{"compound": "Sc3Ag4", "space_group": "I4/mmm", "system": "(101) surface, ending in half a plane of Sc over Ag and Sc", "method": "r²SCAN", "γ_surf [J m⁻²]": 1.47}
{"compound": "Cu2GeSeS2(112) surface", "space_group": "Imm2", "method": "r²SCAN", "γ_surf [J m⁻²]": 0.47}
{"compound": "ordered AgCuAl2Te3.75S0.25(121) surface", "space_group": "P1", "method": "r²SCAN", "γ_surf [J m⁻²]": 0.39}
{"compound": "Nb5InC2(012) surface", "space_group": "Immm", "method": "r²SCAN", "γ_surf [J m⁻²]": 2.21}
{"compound": "CaTaIr(101) surface", "space_group": "P4/nmm", "system": "film 3.7 angstroms in thickness", "method": "r²SCAN", "γ_surf [J m⁻²]": 1.61}
{"compound": "Ag2CdSiTeSe3(001) surface", "space_group": "Cm", "method": "r²SCAN+rVV10", "γ_surf [J m⁻²]": 0.36}
{"compound": "K2CuNbSe4(011) surface", "space_group": "Fddd", "method": "r²SCAN+rVV10", "γ_surf [J m⁻²]": 0.23}
{"compound": "(NH4)3Ga2(PO4)3(110) surface", "space_group": "C2/c", "system": "HO termination above HO and N2H2P", "method": "r²SCAN", "γ_surf [J m⁻²]": 0.52}
{"compound": "ZrTiAg(001) surface", "space_group": "P4/nmm", "system": "film 9.3 angstroms in thickness", "method": "SevenNet-l3i5 (machine-learned potential)", "γ_surf [J m⁻²]": 1.09}
{"compound": "ZnTi3N2", "space_group": "P63/mmc", "system": "(10-10) surface, ending in 0.5 Zn (out of ZnTi) over Ti (out of TiN), N (out of TiN), Zn0.5Ti (out of ZnTi) and TiN", "method": "r²SCAN", "γ_surf [J m⁻²]": 1.71}
{"compound": "Zr3TiO", "space_group": "Pm-3m", "system": "(100) surface", "method": "r²SCAN", "γ_surf [J m⁻²]": 1.63}
{"compound": "Cu5Cr2O10(01-1) surface", "space_group": "P-1", "method": "r²SCAN+U+rVV10", "γ_surf [J m⁻²]": 0.70}
{"compound": "YRhGe(110) surface", "space_group": "Pnma", "system": "film 7.2 angstroms in thickness", "method": "r²SCAN+SOC", "remark": "doubtful: it includes the strain energy of another functional's geometry", "γ_surf [J m⁻²]": 1.74}
{"compound": "TiVTc2(221) surface", "space_group": "Fm-3m", "method": "r²SCAN", "γ_surf [J m⁻²]": 3.15}
{"compound": "BiZrO4(010) surface", "space_group": "P-1", "system": "2 O termination above Bi", "method": "r²SCAN", "γ_surf [J m⁻²]": 0.82}
{"compound": "beta-NiC2O4(010) surface", "system": "2 O termination above C", "method": "r²SCAN+U", "γ_surf [J m⁻²]": 0.38}
{"compound": "Cu7Ag", "space_group": "P4/mmm", "system": "(100) surface, ending in half a plane of Cu over Cu3Ag", "method": "r²SCAN", "γ_surf [J m⁻²]": 1.64}
{"compound": "AgPd3S4(120) surface", "space_group": "P42/m", "method": "r²SCAN+rVV10", "γ_surf [J m⁻²]": 0.95}
{"compound": "IrCo3Ni", "space_group": "R3m", "system": "(11-20) surface, 7.7 Å film", "method": "MACE-MPA-0 (machine-learned potential)", "γ_surf [J m⁻²]": 2.36}
{"compound": "TaO(11-21) surface", "space_group": "P-62m", "method": "r²SCAN", "γ_surf [J m⁻²]": 0.06}
{"compound": "CuPt-type GaSb0.5As0.5(10-11) surface", "method": "r²SCAN+rVV10", "γ_surf [J m⁻²]": 0.79}
{"compound": "NbVInC(10-10) surface", "space_group": "P63mc", "method": "PBEsol", "γ_surf [J m⁻²]": 2.03}
{"compound": "ordered Zr2Ge0.5Si0.5(101) surface", "space_group": "P4/mcc", "system": "2 Zr termination above GeSi", "method": "r²SCAN", "γ_surf [J m⁻²]": 2.02}
{"compound": "Zr2TaGe2(111) surface", "space_group": "P4/mbm", "method": "r²SCAN+rVV10", "γ_surf [J m⁻²]": 2.33}
{"compound": "TiTaC2(0001) surface", "space_group": "R-3m", "system": "half a layer of Ti termination above C", "method": "r²SCAN", "γ_surf [J m⁻²]": 3.89}
{"compound": "Ti3Ni4P4(100) surface", "space_group": "Pm", "system": "NM calculation", "method": "r²SCAN", "γ_surf [J m⁻²]": 1.71}
{"compound": "CsZn4Al5Te12(101) surface", "space_group": "P1", "method": "r²SCAN+rVV10", "remark": "may be polar", "γ_surf [J m⁻²]": 0.49}
{"compound": "Cu2CdSiTe3S(11-2) surface", "space_group": "Cm", "method": "r²SCAN+rVV10", "γ_surf [J m⁻²]": 0.53}
{"compound": "zincospiroffite (Zn2Te3O8)", "system": "(110)-oriented surface", "method": "r²SCAN", "γ_surf [J m⁻²]": 0.40}
{"compound": "InGaTe3(010) surface", "space_group": "P21/c", "system": "film 8.1 angstroms in thickness", "method": "PET-OMAD-S (machine-learned potential)", "γ_surf [J m⁻²]": 0.16}
{"compound": "Zr3Sn(221) surface", "space_group": "Pm-3m", "method": "r²SCAN", "γ_surf [J m⁻²]": 1.64}
{"compound": "Ag4MgCd8In3Se15I(112) surface", "space_group": "Pm", "method": "r²SCAN", "γ_surf [J m⁻²]": 0.38}